Simulation summary

Calculations on MgIn4Bi (space group Cmcm) with r2SCAN meta-GGA yield a plasma frequency of 5.60 eV, a rms Fermi velocity of 8.61 ×10⁵ m/s, a resistivity times mean free path of 14.7 ×10⁻¹⁶ Ω m², a lowest plasma frequency of 5.00 eV, a highest plasma frequency of 5.99 eV and a resistivity times mean free path along best axis of 13.2 ×10⁻¹⁶ Ω m².
With r2SCAN meta-GGA, we obtain for intermetallic Ba2CaGa3Sn4 (space group P-4m2, no. 115) a plasma frequency of 3.74 eV, a rms Fermi velocity of 5.82 ×10⁵ m/s, a resistivity times mean free path of 22.7 ×10⁻¹⁶ Ω m², a lowest plasma frequency of 3.42 eV, a highest plasma frequency of 3.89 eV and a resistivity times mean free path along best axis of 21.6 ×10⁻¹⁶ Ω m².
Calculations on Ba3AlGe3 (barium aluminum germanide) (space group Imm2, no. 44) with r2SCAN meta-GGA yield a plasma frequency of 2.39 eV, a rms Fermi velocity of 4.24 ×10⁵ m/s, a resistivity times mean free path of 37.6 ×10⁻¹⁶ Ω m², a lowest plasma frequency of 0.83 eV, a highest plasma frequency of 3.59 eV and a resistivity times mean free path along best axis of 16.9 ×10⁻¹⁶ Ω m².
With r2SCAN meta-GGA, we obtain for intermetallic Pd5Au7 (space group C2/m, no. 12) a plasma frequency of 5.68 eV, a rms Fermi velocity of 7.30 ×10⁵ m/s, a resistivity times mean free path of 12.2 ×10⁻¹⁶ Ω m², a lowest plasma frequency of 5.14 eV, a highest plasma frequency of 6.07 eV and a resistivity times mean free path along best axis of 10.8 ×10⁻¹⁶ Ω m².
With r2SCAN meta-GGA, we obtain for intermetallic Eu2CdTl (space group Fm-3m, no. 225) a plasma frequency of 3.05 eV, a rms Fermi velocity of 3.74 ×10⁵ m/s and a resistivity times mean free path of 23.5 ×10⁻¹⁶ Ω m².
With r2SCAN meta-GGA, we obtain for intermetallic RhPdCuGa (space group F-43m, no. 216) a plasma frequency of 5.29 eV, a rms Fermi velocity of 8.70 ×10⁵ m/s and a resistivity times mean free path of 15.3 ×10⁻¹⁶ Ω m².
With r2SCAN meta-GGA, we obtain for LaNi4Ga6 (space group P-6m2) a plasma frequency of 4.59 eV, a rms Fermi velocity of 4.86 ×10⁵ m/s, a resistivity times mean free path of 12.7 ×10⁻¹⁶ Ω m², a lowest plasma frequency of 3.73 eV, a highest plasma frequency of 5.94 eV and a resistivity times mean free path along best axis of 7.82 ×10⁻¹⁶ Ω m².
Calculations on BaNbRuAs2 (barium niobium ruthenium arsenide) (space group I-4m2, no. 119) with r2SCAN meta-GGA yield a plasma frequency of 2.64 eV, a rms Fermi velocity of 3.43 ×10⁵ m/s, a resistivity times mean free path of 25.9 ×10⁻¹⁶ Ω m², a lowest plasma frequency of 1.03 eV, a highest plasma frequency of 3.15 eV and a resistivity times mean free path along best axis of 18.8 ×10⁻¹⁶ Ω m².
Calculations on Mg2Pd2Pt4B (space group I4/mmm) with r2SCAN meta-GGA yield a plasma frequency of 3.89 eV, a rms Fermi velocity of 4.71 ×10⁵ m/s, a resistivity times mean free path of 17.7 ×10⁻¹⁶ Ω m², a lowest plasma frequency of 3.61 eV, a highest plasma frequency of 4.02 eV and a resistivity times mean free path along best axis of 16.9 ×10⁻¹⁶ Ω m².
Calculations on Sc12Cu5Sn (space group Immm) with r2SCAN meta-GGA yield a plasma frequency of 1.29 eV, a rms Fermi velocity of 1.51 ×10⁵ m/s, a resistivity times mean free path of 51.9 ×10⁻¹⁶ Ω m², a lowest plasma frequency of 1.03 eV, a highest plasma frequency of 1.45 eV and a resistivity times mean free path along best axis of 43.3 ×10⁻¹⁶ Ω m².
With r2SCAN+rVV10, we obtain for TiTa2Se4S2 (space group P3m1, no. 156) a plasma frequency of 1.64 eV, a rms Fermi velocity of 2.45 ×10⁵ m/s, a resistivity times mean free path of 49.1 ×10⁻¹⁶ Ω m², a lowest plasma frequency of 0.82 eV, a highest plasma frequency of 1.92 eV and a resistivity times mean free path along best axis of 36.4 ×10⁻¹⁶ Ω m².
Calculations on Sr2AgAu3 (space group Cm) with r2SCAN meta-GGA yield a plasma frequency of 4.34 eV, a rms Fermi velocity of 7.91 ×10⁵ m/s, a resistivity times mean free path of 21.5 ×10⁻¹⁶ Ω m², a lowest plasma frequency of 3.78 eV, a highest plasma frequency of 4.83 eV and a resistivity times mean free path along best axis of 17.2 ×10⁻¹⁶ Ω m².
Calculations on intermetallic Nb3WMo4 (space group P4/mmm, no. 123) with r2SCAN meta-GGA yield a plasma frequency of 7.78 eV, a rms Fermi velocity of 8.73 ×10⁵ m/s, a resistivity times mean free path of 7.43 ×10⁻¹⁶ Ω m², a lowest plasma frequency of 7.72 eV, a highest plasma frequency of 7.89 eV and a resistivity times mean free path along best axis of 7.24 ×10⁻¹⁶ Ω m².
Calculations on intermetallic Sc2NbZn6 (space group P6/mmm, no. 191) with r2SCAN meta-GGA yield a plasma frequency of 3.98 eV, a rms Fermi velocity of 4.40 ×10⁵ m/s, a resistivity times mean free path of 14.2 ×10⁻¹⁶ Ω m², a lowest plasma frequency of 3.39 eV, a highest plasma frequency of 4.96 eV and a resistivity times mean free path along best axis of 8.27 ×10⁻¹⁶ Ω m².
With r2SCAN meta-GGA, we obtain for CaRh4Ge2 (calcium rhodium germanide) (space group P42/mnm, no. 136) a plasma frequency of 3.38 eV, a rms Fermi velocity of 3.47 ×10⁵ m/s, a resistivity times mean free path of 16.6 ×10⁻¹⁶ Ω m², a lowest plasma frequency of 2.77 eV, a highest plasma frequency of 4.36 eV and a resistivity times mean free path along best axis of 10.3 ×10⁻¹⁶ Ω m².
With r2SCAN meta-GGA, we obtain for Mg2Ga (space group P-62m) a plasma frequency of 5.45 eV, a rms Fermi velocity of 8.54 ×10⁵ m/s, a resistivity times mean free path of 15.6 ×10⁻¹⁶ Ω m², a lowest plasma frequency of 3.87 eV, a highest plasma frequency of 7.68 eV and a resistivity times mean free path along best axis of 9.31 ×10⁻¹⁶ Ω m².
With r2SCAN meta-GGA, we obtain for BiInNbO6 (bismuth indium niobium oxide) (space group P42nm, no. 102) a plasma frequency of 2.27 eV, a rms Fermi velocity of 3.85 ×10⁵ m/s, a resistivity times mean free path of 37.2 ×10⁻¹⁶ Ω m², a lowest plasma frequency of 0.89 eV, a highest plasma frequency of 2.70 eV and a resistivity times mean free path along best axis of 26.2 ×10⁻¹⁶ Ω m².
Calculations on Ta2Ru5SiB2 (space group P4/mbm, no. 127) with r2SCAN meta-GGA yield a plasma frequency of 3.26 eV, a rms Fermi velocity of 4.12 ×10⁵ m/s, a resistivity times mean free path of 21.1 ×10⁻¹⁶ Ω m², a lowest plasma frequency of 1.74 eV, a highest plasma frequency of 5.08 eV and a resistivity times mean free path along best axis of 9.40 ×10⁻¹⁶ Ω m².
With r2SCAN meta-GGA, we obtain for YFeRuGe2 (yttrium iron ruthenium germanide) (space group I-4m2, no. 119) a plasma frequency of 2.54 eV, a rms Fermi velocity of 2.86 ×10⁵ m/s, a resistivity times mean free path of 24.2 ×10⁻¹⁶ Ω m², a lowest plasma frequency of 2.52 eV, a highest plasma frequency of 2.54 eV and a resistivity times mean free path along best axis of 23.6 ×10⁻¹⁶ Ω m².
Calculations on Zr3Pd2N (zirconium palladium nitride) (space group Cmmm, no. 65) with r2SCAN meta-GGA yield a plasma frequency of 3.32 eV, a rms Fermi velocity of 3.23 ×10⁵ m/s, a resistivity times mean free path of 17.1 ×10⁻¹⁶ Ω m², a lowest plasma frequency of 2.81 eV, a highest plasma frequency of 3.59 eV and a resistivity times mean free path along best axis of 15.7 ×10⁻¹⁶ Ω m².
With r2SCAN meta-GGA, we obtain for Y4AuC2S (space group P-6m2) a plasma frequency of 2.18 eV, a rms Fermi velocity of 3.14 ×10⁵ m/s, a resistivity times mean free path of 33.8 ×10⁻¹⁶ Ω m², a lowest plasma frequency of 1.26 eV, a highest plasma frequency of 2.52 eV and a resistivity times mean free path along best axis of 25.8 ×10⁻¹⁶ Ω m².
Calculations on Sr5Cd3 (space group I4/mcm) with r2SCAN meta-GGA yield a plasma frequency of 1.65 eV, a rms Fermi velocity of 2.35 ×10⁵ m/s, a resistivity times mean free path of 46.0 ×10⁻¹⁶ Ω m², a lowest plasma frequency of 1.37 eV, a highest plasma frequency of 1.77 eV and a resistivity times mean free path along best axis of 40.8 ×10⁻¹⁶ Ω m².
Calculations on LaRh2GaSi (lanthanum rhodium gallium silicide) (space group P4/nmm, no. 129) with r2SCAN meta-GGA yield a plasma frequency of 4.05 eV, a rms Fermi velocity of 4.03 ×10⁵ m/s, a resistivity times mean free path of 13.0 ×10⁻¹⁶ Ω m², a lowest plasma frequency of 2.88 eV, a highest plasma frequency of 4.52 eV and a resistivity times mean free path along best axis of 10.4 ×10⁻¹⁶ Ω m².
With r2SCAN meta-GGA, we obtain for intermetallic Pd6ZnAl3 (space group P21/m, no. 11) a plasma frequency of 5.07 eV, a rms Fermi velocity of 6.90 ×10⁵ m/s, a resistivity times mean free path of 14.2 ×10⁻¹⁶ Ω m², a lowest plasma frequency of 4.02 eV, a highest plasma frequency of 6.22 eV and a resistivity times mean free path along best axis of 9.53 ×10⁻¹⁶ Ω m².